We ran r2SCAN on CoNi₁₅Zn₄ (space group P4/mmm) and found that its formation energy per atom is -0.09 eV atom⁻¹.

We ran r2SCAN on Ti12CuZn3 (space group P4/mmm) and found that its formation energy per atom is -0.07 eV atom⁻¹.

When Mg₂BeHgZn₂Te₃S₃ (space group P1) is calculated with PET-OMAD-S (machine-learned potential), the formation energy per atom is -0.67 eV atom⁻¹.

When TlIn₄Cl₅ (space group I4/m) is calculated with r2SCAN+rVV10, the formation energy per atom is -0.97 eV atom⁻¹.

When Cd₂FeNpO₆ (space group P1̄) is calculated with r2SCAN+U, the formation energy per atom is -2.10 eV atom⁻¹.

We ran r2SCAN on ZnInRhO₄ (space group Imma) and found that its formation energy per atom is -1.44 eV atom⁻¹.

When VCrCo (space group P4/nmm) is calculated with r2SCAN, the formation energy per atom is -0.03 eV atom⁻¹.

Experimentally, CuGaTe2 (I-42d) has a formation enthalpy of -168.2 kJ/mol. We ran PBE on chalcopyrite copper gallium telluride and found that its formation energy per atom is -0.28 eV atom⁻¹.